{"compound": "HfPbK2Te4", "space_group": "P2/m", "method": "BEEF-vdW", "computed bandgap [eV]": 0.49}
{"compound": "a-Te33.33O66.67 (at.%)", "system": "Cl at an interstitial site (Cl_i), site average at E_F = E_v, μ from the Cl2 molecule", "method": "HSE", "remark": "this method failed its lab check; a learned potential made the glass; the carrier often lies away from the defect", "ΔH_f of the defect, charge state +1 [eV]": -0.98}